With MACE-MPA-0 (machine-learned potential), we obtain for BaMgO8Ru2 [I-4] a unit cell volume of 346.0 Å³ and a number of formula units Z of 2. Calculations on GePt2SnZr2 [R3m] with DFT-r2SCAN yield a unit cell volume (hexagonal axes) of 371.2 Å³ and a number of formula units Z of 3. With WC, we obtain for β-brass (ZnCu) [Pm-3m] a unit cell volume (Z = 1) of 24.50 Å³. With DFT-PBEsol, we obtain for Hf2Ni [I4/mcm] a unit cell volume (12 atoms) of 207.2 Å³ and a volume per atom of 17.26 Å³. Calculations on LaCuS2 [R-3m] with vdW-DF3-opt2 yield a unit cell volume (hexagonal axes, 12 atoms) of 349.4 Å³. With PET-MAD-S 1.6 (machine-learned potential), we obtain for Cd2Al3GaSe8 [C2] a unit cell volume of 729.4 Å³, a number of formula units Z of 2 and a volume per atom of 26.05 Å³. Calculations on Ge2Rh2Tb [I4/mmm] with MACE-MPA-0 (machine-learned potential) yield a unit cell volume (10 atoms) of 177.9 Å³. With DFT-HSE06, we obtain for S4Sc5Se [R-3m] a unit cell volume (hexagonal axes, 30 atoms) of 538.7 Å³ and a volume per atom of 17.96 Å³. With DFT-PBE, we obtain for GaIn2LuO6 [P-6m2] a unit cell volume (Z = 1) of 132.5 Å³ and a volume per atom of 13.25 Å³. Calculations on CsCu2Rb3Sn2 [Pm] with PET-OMAD-S (machine-learned potential) yield a unit cell volume of 307.0 Å³ and a number of formula units Z of 1. With vdW-DF-cx, we obtain for Fe4P12Pr [Im-3] a unit cell volume of 468.9 Å³ and a number of atoms in the cell of 34. Calculations on AgMg2AlTe4 [I-42m] with HSEsol yield a unit cell volume (16 atoms) of 502.7 Å³. With PET-OMat-S (machine-learned potential), we obtain for C3Ta2W [P-3m1] a unit cell volume of 65.85 Å³, a number of formula units Z of 1 and a volume per atom of 10.97 Å³. Calculations on Sr2MgNSb [P4/mmm] with DFT (LDA) yield a unit cell volume (5 atoms) of 113.4 Å³ and a volume per atom of 22.69 Å³. Calculations on SiTi [Pm-3m] with MS2 yield a unit cell volume of 29.70 Å³ and a number of formula units Z of 1. Calculations on Cd2PbSe2Te2Zn [Cm] with DFT-HSE06 yield a unit cell volume (16 atoms) of 503.6 Å³. With MACE-MPA-0 (machine-learned potential), we obtain for AsGa2N [P3m1] a unit cell volume (8 atoms) of 138.5 Å³ and a volume per atom of 17.31 Å³. Calculations on Ge3SSeTe [Cm] with DFT-PBEsol yield a unit cell volume (12 atoms) of 268.1 Å³ and a volume per atom of 22.34 Å³. Calculations on BiS2SbTe [Cm] with PET-OMAD-S+D3(BJ) (machine-learned potential) yield a unit cell volume (Z = 4) of 508.5 Å³. Calculations on FSb2SeSr [I4/mmm] with r2SCAN+rVV10 yield a unit cell volume (20 atoms) of 500.8 Å³. With r2SCAN+rVV10, we obtain for Cd8Hg3MoS12 [P1] a unit cell volume (24 atoms) of 596.6 Å³. With SevenNet-0 (machine-learned potential), we obtain for AuPd3Y2 [P4mm] a unit cell volume (Z = 1) of 119.8 Å³. With DFT-PBEsol, we obtain for GaNbO4 [I4_1md] a unit cell volume (24 atoms) of 260.6 Å³ and a volume per atom of 10.86 Å³. Calculations on HMn2O6Sc [Cm] with r2SCAN+rVV10 yield a unit cell volume of 185.2 Å³, a number of atoms in the cell of 20 and a volume per atom of 9.260 Å³.